Simulation summary

* Ca3Ga4O9 (Cmm2), (110) surface: DFT-r2SCAN specific surface energy 1.35 J m-2
* Mg2AlO5B (Pbam), (0 1 0)-oriented surface: DFT-r2SCAN specific surface energy 2.29 J m-2